Computed values

perovskite KCoF3 (Pm-3m) / r2SCAN+U / local spin moment on Co: 2.63 μ_B; vs observed: ordered moment = 3.3 μB (perovskite, for Co)
calcite-type cobalt carbonate / LAK / local spin moment on Co: 2.63 μ_B